Cu3O4 (P4/m), temperature: 300 by Boltzmann equation in the hybrid HSE06 -> mean width of the phonons, as a share of their frequency, in HSE06 at 300 K 0.8 %, share of the lattice thermal conductivity that is tunnelling between modes at 300 K by the Boltzmann equation in HSE06 0.27 %
Ga3Al3O8 (Cm), temperature: 300 by Boltzmann equation in the hybrid HSE06 -> mean width of the phonons, as a share of their frequency, in HSE06 at 300 K 1.7 %, share of the lattice thermal conductivity that is tunnelling between modes at 300 K by the Boltzmann equation in HSE06 12.96 %